DFT results

cubic Si(CN2)2 (silicon dicarbodiimide) (Pn-3m) was studied in r²SCAN, where its Si-site Vzz equals 0.00 ×10²¹ V/m², its C-site Vzz equals -3.18 ×10²¹ V/m², its C-site field-gradient asymmetry parameter equals 0.00, its N-site Vzz equals 4.30 ×10²¹ V/m², its N-site field-gradient asymmetry parameter equals 0.00 and its magnitude of CQ(N) equals 2.12 MHz. orthorhombic SrAg2AlSi (Imm2) was studied in r²SCAN, where its Sr-site Vzz equals 2.75 ×10²¹ V/m², its Sr-site field-gradient asymmetry parameter equals 0.75, its magnitude of CQ(Sr) equals 20.3 MHz, its maximum strontium nuclear quadrupole resonance (NQR) frequency equals 3.22 MHz, its Al-site Vzz equals 1.43 ×10²¹ V/m² and its Al-site field-gradient asymmetry parameter equals 0.73. Within r²SCAN, monoclinic SrAg2SiSe2S2 (C2) is found to have an Ag-site Vzz of -11.7 ×10²¹ V/m², an Ag-site field-gradient asymmetry parameter of 0.90, a Sr-site Vzz of -3.60 ×10²¹ V/m², a Sr-site field-gradient asymmetry parameter of 0.02, a magnitude of CQ(Sr) of 26.5 MHz and a maximum strontium nuclear quadrupole resonance (NQR) frequency of 4.42 MHz. orthorhombic MnGaB (Cmmm) was studied in r²SCAN, where its Mn-site Vzz equals 2.84 ×10²¹ V/m², its Mn-site field-gradient asymmetry parameter equals 0.58, its magnitude of CQ(Mn) equals 22.6 MHz, its maximum manganese nuclear quadrupole resonance (NQR) frequency equals 6.42 MHz, its Ga-site Vzz equals -5.97 ×10²¹ V/m² and its Ga-site field-gradient asymmetry parameter equals 0.11. Within r²SCAN, monoclinic Ca3PdAg (P21/c) is found to have a Pd-site Vzz of 5.97 ×10²¹ V/m², a Pd-site field-gradient asymmetry parameter of 0.74, a magnitude of CQ(Pd) of 95.2 MHz, a maximum palladium nuclear quadrupole resonance (NQR) frequency of 26.3 MHz, an Ag-site Vzz of -5.23 ×10²¹ V/m² and an Ag-site field-gradient asymmetry parameter of 0.42. Rb2YGaSi4O12 (C2/c) was studied in r²SCAN, where its Y-site Vzz equals 12.6 ×10²¹ V/m², its Y-site field-gradient asymmetry parameter equals 0.51, its Ga-site Vzz equals 2.90 ×10²¹ V/m², its Ga-site field-gradient asymmetry parameter equals 0.38, its magnitude of CQ(Ga) equals 12.0 MHz and its maximum gallium nuclear quadrupole resonance (NQR) frequency equals 6.13 MHz. tetragonal Sr2Pd4AgGe3 (P-4m2) was studied in r²SCAN, where its Sr-site Vzz equals 1.09 ×10²¹ V/m², its Sr-site field-gradient asymmetry parameter equals 0.82, its magnitude of CQ(Sr) equals 8.06 MHz, its maximum strontium nuclear quadrupole resonance (NQR) frequency equals 1.27 MHz, its Ag-site Vzz equals 4.47 ×10²¹ V/m² and its Ag-site field-gradient asymmetry parameter equals 0.00. monoclinic Cu5MgCl12 (C2/m) was studied in r2SCAN+U+rVV10, where its Mg-site Vzz equals 2.07 ×10²¹ V/m², its Mg-site field-gradient asymmetry parameter equals 0.13, its magnitude of CQ(Mg) equals 9.98 MHz and its maximum magnesium nuclear quadrupole resonance (NQR) frequency equals 2.98 MHz. orthorhombic Y2In3Ga2 (Cmmm) was studied in r²SCAN, where its Y-site Vzz equals -1.80 ×10²¹ V/m², its Y-site field-gradient asymmetry parameter equals 0.10, its Ga-site Vzz equals 5.14 ×10²¹ V/m², its Ga-site field-gradient asymmetry parameter equals 0.84, its magnitude of CQ(Ga) equals 21.3 MHz and its maximum gallium nuclear quadrupole resonance (NQR) frequency equals 11.8 MHz. Within r²SCAN, monoclinic Mg2Au2Al3 (C2/m) is found to have a Mg-site Vzz of -1.13 ×10²¹ V/m², a Mg-site field-gradient asymmetry parameter of 0.63, a magnitude of CQ(Mg) of 5.45 MHz and a maximum magnesium nuclear quadrupole resonance (NQR) frequency of 1.53 MHz. K2La2PaSe6 (C2/m) was studied in r2SCAN+rVV10, where its K-site Vzz equals -0.94 ×10²¹ V/m², its K-site field-gradient asymmetry parameter equals 0.13, its magnitude of CQ(K) equals 1.37 MHz, its maximum potassium nuclear quadrupole resonance (NQR) frequency equals 0.686 MHz, its La-site Vzz equals 5.56 ×10²¹ V/m² and its La-site field-gradient asymmetry parameter equals 0.08. Within r²SCAN, orthorhombic BiMgZnO4 (Imma) is found to have a Bi-site Vzz of -21.7 ×10²¹ V/m², a Bi-site field-gradient asymmetry parameter of 0.47, a magnitude of CQ(Bi) of 221 MHz, a maximum bismuth nuclear quadrupole resonance (NQR) frequency of 36.3 MHz, a Mg-site Vzz of -0.38 ×10²¹ V/m² and a Mg-site field-gradient asymmetry parameter of 0.78. Within r²SCAN, orthorhombic Zr3Fe (Immm) is found to have a Fe-site Vzz of 1.20 ×10²¹ V/m² and a Fe-site field-gradient asymmetry parameter of 0.04. Within r²SCAN, monoclinic InGa3N4 (Cm) is found to have an In-site Vzz of -3.52 ×10²¹ V/m², an In-site field-gradient asymmetry parameter of 0.75, a magnitude of CQ(In) of 65.7 MHz and a maximum indium nuclear quadrupole resonance (NQR) frequency of 10.4 MHz. hexagonal antiperovskite Ba3BiN was studied in r2SCAN+rVV10, where its Ba-site Vzz equals 6.98 ×10²¹ V/m², its Ba-site field-gradient asymmetry parameter equals 0.64, its magnitude of CQ(Ba) equals 39.8 MHz, its maximum barium nuclear quadrupole resonance (NQR) frequency equals 21.2 MHz, its Bi-site Vzz equals 8.23 ×10²¹ V/m² and its Bi-site field-gradient asymmetry parameter equals 0.00. orthorhombic La2HfO5 (Pnma) was studied in r²SCAN, where its Hf-site Vzz equals -20.5 ×10²¹ V/m², its Hf-site field-gradient asymmetry parameter equals 0.79, its magnitude of CQ(Hf) equals 1667 MHz and its maximum hafnium nuclear quadrupole resonance (NQR) frequency equals 333 MHz.